- TiGeTe [P4/nmm]: r²SCAN+rVV10 magnitude of the Ge quadrupole coupling constant 62.1 MHz, highest NQR transition frequency for Ge 10.3 MHz, Te-site V_zz -4.80 ×10²¹ V/m², EFG asymmetry (Te) 0.00
- SrAu3Zn [I4mm]: DFT (r2SCAN) magnitude of the Zn quadrupole coupling constant 8.34 MHz, highest NQR transition frequency for Zn 2.50 MHz
- MnNi2Te6 [C2/m]: r²SCAN+rVV10 magnitude of the Mn quadrupole coupling constant 6.93 MHz, highest NQR transition frequency for Mn 2.05 MHz
- dissakisite CaLaMgAl2Si3O13H: DFT (r2SCAN) magnitude of the La quadrupole coupling constant 87.7 MHz, highest NQR transition frequency for La 18.7 MHz, Mg-site V_zz -2.80 ×10²¹ V/m², EFG asymmetry (Mg) 0.18, magnitude of the Mg quadrupole coupling constant 13.5 MHz, highest NQR transition frequency for Mg 4.02 MHz
- Cs6SBr4 [R-3c]: r²SCAN+rVV10 magnitude of the S quadrupole coupling constant 0.194 MHz, highest NQR transition frequency for S 0.097 MHz
- NbHfBa2N4 [P4mm]: DFT (r2SCAN) magnitude of the Nb quadrupole coupling constant 80.2 MHz, highest NQR transition frequency for Nb 13.4 MHz
- Rh2CaGeSi [P4/nmm]: DFT (r2SCAN) magnitude of the Ge quadrupole coupling constant 32.6 MHz, highest NQR transition frequency for Ge 5.43 MHz, Si-site V_zz -2.45 ×10²¹ V/m², EFG asymmetry (Si) 0.00
- LiAcBiH [P3m1]: DFT (r2SCAN) magnitude of the H quadrupole coupling constant 0.0031 MHz, highest NQR transition frequency for H 0.0023 MHz